cesium copper chloride (CsCuCl<sub>2</sub>) (P1); r²SCAN+rVV10; magnetic moment per formula unit 0.00 μB
scandium aluminum nitride (Sc<sub>4</sub>Al<sub>2</sub>N<sub>3</sub>) (P-3m1); r2SCAN; total magnetic moment per formula unit 0.00 μ_B
Mn-Co-Al compound MnCoAl (P4/nmm); WC (remark: another spin order may be lower); total spin moment 1.51 μB per formula unit
tin tungsten oxide (Sn<sub>3</sub>WO<sub>6</sub>) (R-3m); r2SCAN; total magnetic moment 0.00 μB/formula unit